At the PET-OMAD-S (machine-learned potential) level, Au2 In2 Sn1 (No. 164) shows a unit-cell volume of 115.9 Å³ and a number of atoms in the cell of 5. At the DFT-r2SCAN level, B3 Eu2 Na3 O9 (No. 38) shows a unit-cell volume of 393.0 Å³ and a number of atoms in the cell of 34. According to DFT-PBE, Al3 In2 P5 (No. 160) has a unit-cell volume (hexagonal axes) of 688.4 Å³, a number of atoms in the cell of 30 and a volume per atom of 22.95 Å³. According to rVV10, C7H8Se (P21) has a unit-cell volume of 335.6 Å³, a number of formula units Z of 2 and a volume per atom of 10.49 Å³. According to DFT-PBEsol, Ba1 Mg1 Se4 Zr1 (No. 125) has a unit-cell volume of 433.7 Å³ and a number of formula units Z of 2. At the DFT-PBE level, C2 Nb1 Si1 (No. 115) shows a unit-cell volume (Z = 1) of 49.92 Å³. At the PBE+U level, Ca3 Gd2 In2 Sb6 (No. 55) shows a unit-cell volume of 788.8 Å³ and a number of atoms in the cell of 26. At the DFT-r2SCAN level, Cu2 Mg1 Zr1 (No. 194) shows a unit-cell volume of 131.0 Å³, a number of formula units Z of 2 and a volume per atom of 16.37 Å³.